Computed values

Within r2SCAN, Y3SbO7 (Cmcm, No. 63) is found to have an elastic stiffness constant C44 of 105 GPa, an elastic stiffness constant C55 of 102 GPa and an elastic stiffness constant C66 of 87.7 GPa.

Within r²SCAN+rVV10, K2TcI6 (P21/c) is found to have an elastic stiffness constant C46 of 1.9 GPa.

Within r²SCAN+rVV10, C17H11LaO11 (P-1, No. 2) is found to have an elastic stiffness constant C44 of 14.4 GPa, an elastic stiffness constant C55 of 26.1 GPa, an elastic stiffness constant C66 of 17.1 GPa, an elastic stiffness constant C14 of -1.5 GPa, an elastic stiffness constant C15 of -5.8 GPa and an elastic stiffness constant C16 of 9.0 GPa.

Cs2MnSe2 (cesium manganese selenide) (Ibam, No. 72) was studied in r²SCAN+rVV10, where its elastic stiffness constant C44 equals 0.3 GPa, its elastic stiffness constant C55 equals 11.4 GPa and its elastic stiffness constant C66 equals 2.4 GPa.

Within r2SCAN, YIrCuGe2 (yttrium iridium copper germanide) (I-4m2, No. 119) is found to have an elastic stiffness constant C11 of 190 GPa, an elastic stiffness constant C12 of 76.3 GPa, an elastic stiffness constant C13 of 116 GPa, an elastic stiffness constant C33 of 210 GPa, an elastic stiffness constant C44 of 53.0 GPa and an elastic stiffness constant C66 of 17.0 GPa.

Within r²SCAN+rVV10, Y2Te5O13 (P-1) is found to have an elastic stiffness constant C24 of 4.9 GPa, an elastic stiffness constant C25 of -0.7 GPa, an elastic stiffness constant C26 of -7.2 GPa, an elastic stiffness constant C34 of -5.1 GPa, an elastic stiffness constant C35 of 8.2 GPa and an elastic stiffness constant C36 of 3.6 GPa.

Within r2SCAN, Fe4NiPt3 (C2/m) is found to have an elastic stiffness constant C11 of 330 GPa, an elastic stiffness constant C12 of 169 GPa, an elastic stiffness constant C13 of 142 GPa, an elastic stiffness constant C22 of 266 GPa, an elastic stiffness constant C23 of 189 GPa and an elastic stiffness constant C33 of 301 GPa.

Within r²SCAN+rVV10, Ba7I2Br12 (P-6, No. 174) is found to have an elastic stiffness constant C11 of 46.7 GPa, an elastic stiffness constant C12 of 26.0 GPa, an elastic stiffness constant C13 of 21.4 GPa, an elastic stiffness constant C33 of 39.0 GPa and an elastic stiffness constant C44 of 12.6 GPa.

Within r2SCAN, Ca2Zn17 intermetallic (R-3m, No. 166) is found to have an elastic stiffness constant C11 of 144 GPa, an elastic stiffness constant C12 of 50.8 GPa, an elastic stiffness constant C13 of 41.9 GPa, an elastic stiffness constant C33 of 161 GPa, an elastic stiffness constant C44 of 43.0 GPa and an elastic stiffness constant C14 of -2.3 GPa.

Within r2SCAN, Ti3SnCN (P-3m1) is found to have an elastic stiffness constant C11 of 310 GPa, an elastic stiffness constant C12 of 73.1 GPa, an elastic stiffness constant C13 of 126 GPa, an elastic stiffness constant C33 of 303 GPa, an elastic stiffness constant C44 of 113 GPa and an elastic stiffness constant C14 of 3.4 GPa.

Fe3Co4Rh intermetallic (P4/mmm, No. 123) was studied in r2SCAN, where its elastic stiffness constant C11 equals 351 GPa, its elastic stiffness constant C12 equals 67.5 GPa, its elastic stiffness constant C13 equals 177 GPa, its elastic stiffness constant C33 equals 274 GPa, its elastic stiffness constant C44 equals 145 GPa and its elastic stiffness constant C66 equals 62.4 GPa.

Within r²SCAN+U, Ca6Co3RhO12 (calcium cobalt rhodium oxide) (P-1, No. 2) is found to have an elastic stiffness constant C45 of 15.8 GPa, an elastic stiffness constant C46 of 18.8 GPa and an elastic stiffness constant C56 of 17.0 GPa.

Within r²SCAN+U, CuMn2CrO6 (copper manganese chromium oxide) (P1, No. 1) is found to have an elastic stiffness constant C11 of 334 GPa, an elastic stiffness constant C12 of 155 GPa, an elastic stiffness constant C13 of 136 GPa, an elastic stiffness constant C22 of 308 GPa, an elastic stiffness constant C23 of 129 GPa and an elastic stiffness constant C33 of 302 GPa.

Sc4Te5Se (C2/m, No. 12) was studied in r²SCAN+rVV10, where its elastic stiffness constant C11 equals 95.9 GPa, its elastic stiffness constant C12 equals 20.8 GPa, its elastic stiffness constant C13 equals 22.0 GPa, its elastic stiffness constant C22 equals 79.7 GPa, its elastic stiffness constant C23 equals 27.5 GPa and its elastic stiffness constant C33 equals 65.6 GPa.

LaNi2PtB (lanthanum nickel platinum boride) (Imma, No. 74) was studied in r2SCAN, where its elastic stiffness constant C11 equals 235 GPa, its elastic stiffness constant C12 equals 89.0 GPa, its elastic stiffness constant C13 equals 118 GPa, its elastic stiffness constant C22 equals 182 GPa, its elastic stiffness constant C23 equals 108 GPa and its elastic stiffness constant C33 equals 217 GPa.

Within r²SCAN+rVV10, K7NbAs4 (Pmn21) is found to have an elastic stiffness constant C11 of 30.6 GPa, an elastic stiffness constant C12 of 17.6 GPa, an elastic stiffness constant C13 of 10.6 GPa, an elastic stiffness constant C22 of 39.3 GPa, an elastic stiffness constant C23 of 11.7 GPa and an elastic stiffness constant C33 of 29.6 GPa.

Ca2MgRhO6 (C2/m) was studied in r2SCAN, where its elastic stiffness constant C11 equals 248 GPa, its elastic stiffness constant C12 equals 76.8 GPa, its elastic stiffness constant C13 equals 112 GPa, its elastic stiffness constant C22 equals 242 GPa, its elastic stiffness constant C23 equals 93.8 GPa and its elastic stiffness constant C33 equals 245 GPa.

La4AsP2Se (P2/m) was studied in r²SCAN+rVV10, where its elastic stiffness constant C46 equals 21.2 GPa.

RuBi4Br2 (ruthenium bismuth bromide) (C2/m, No. 12) was studied in r²SCAN+rVV10, where its elastic stiffness constant C46 equals 0.1 GPa.

CdAs2 (cadmium arsenide) (I4_122, No. 98) was studied in r²SCAN+rVV10 and r²SCAN, where its elastic stiffness constant C11 equals 54.4 GPa, its elastic stiffness constant C12 equals 42.4 GPa, its elastic stiffness constant C13 equals 37.4 GPa, its elastic stiffness constant C33 equals 96.4 GPa, its elastic stiffness constant C44 equals 35.1 GPa and its elastic stiffness constant C66 equals 35.7 GPa.

AgSnTeO6 (C2/c, No. 15) was studied in r2SCAN, where its elastic stiffness constant C46 equals -2.3 GPa.

AgAl(SeO4)2 (P-3, No. 147) was studied in r2SCAN, where its elastic stiffness constant C15 equals 2.9 GPa.

C12H11BrO4 (P-1) was studied in r²SCAN+rVV10, where its elastic stiffness constant C24 equals 4.6 GPa, its elastic stiffness constant C25 equals -0.6 GPa, its elastic stiffness constant C26 equals -3.8 GPa, its elastic stiffness constant C34 equals 0.9 GPa, its elastic stiffness constant C35 equals 2.9 GPa and its elastic stiffness constant C36 equals 1.7 GPa.

Within r2SCAN, BaTeO4 (P2_1/c, No. 14) is found to have an elastic stiffness constant C44 of 25.7 GPa, an elastic stiffness constant C55 of 23.4 GPa, an elastic stiffness constant C66 of 36.2 GPa, an elastic stiffness constant C15 of 16.6 GPa, an elastic stiffness constant C25 of 13.2 GPa and an elastic stiffness constant C35 of 26.4 GPa.

Within r2SCAN, Dy4MgRh intermetallic (F-43m, No. 216) is found to have an elastic stiffness constant C11 of 90.3 GPa, an elastic stiffness constant C12 of 39.9 GPa and an elastic stiffness constant C44 of 24.6 GPa.

Within r²SCAN+U, Ba2FeInO5 (barium iron indium oxide) (Imma, No. 74) is found to have an elastic stiffness constant C11 of 195 GPa, an elastic stiffness constant C12 of 61.7 GPa, an elastic stiffness constant C13 of 66.6 GPa, an elastic stiffness constant C22 of 156 GPa, an elastic stiffness constant C23 of 85.9 GPa and an elastic stiffness constant C33 of 196 GPa.

Y3MoC3 (Cmcm) was studied in r2SCAN, where its elastic stiffness constant C11 equals 229 GPa, its elastic stiffness constant C12 equals 105 GPa, its elastic stiffness constant C13 equals 64.8 GPa, its elastic stiffness constant C22 equals 182 GPa, its elastic stiffness constant C23 equals 51.5 GPa and its elastic stiffness constant C33 equals 254 GPa.

SrZn2AlSi (Imm2) was studied in r2SCAN, where its elastic stiffness constant C44 equals 62.6 GPa, its elastic stiffness constant C55 equals 68.0 GPa and its elastic stiffness constant C66 equals 48.8 GPa.

La2Ru3Ir intermetallic (R-3m, No. 166) was studied in r2SCAN, where its elastic stiffness constant C11 equals 183 GPa, its elastic stiffness constant C12 equals 169 GPa, its elastic stiffness constant C13 equals 140 GPa, its elastic stiffness constant C33 equals 181 GPa, its elastic stiffness constant C44 equals 28.5 GPa and its elastic stiffness constant C14 equals 9.2 GPa.

Within r²SCAN+rVV10, Ba2AlCrTe5 (barium aluminum chromium telluride) (Cmc2_1, No. 36) is found to have an elastic stiffness constant C11 of 73.7 GPa, an elastic stiffness constant C12 of 19.0 GPa, an elastic stiffness constant C13 of 25.8 GPa, an elastic stiffness constant C22 of 42.3 GPa, an elastic stiffness constant C23 of 26.4 GPa and an elastic stiffness constant C33 of 47.8 GPa.

YSc2ZrS4 (yttrium scandium zirconium sulfide) (P2/m, No. 10) was studied in r2SCAN, where its elastic stiffness constant C44 equals 91.0 GPa, its elastic stiffness constant C55 equals 89.6 GPa, its elastic stiffness constant C66 equals 59.7 GPa, its elastic stiffness constant C15 equals -41.0 GPa, its elastic stiffness constant C25 equals 40.8 GPa and its elastic stiffness constant C35 equals 0.5 GPa.

Within r2SCAN, NbMnCoPt intermetallic (Pmmm, No. 47) is found to have an elastic stiffness constant C44 of 125 GPa, an elastic stiffness constant C55 of 98.8 GPa and an elastic stiffness constant C66 of 132 GPa.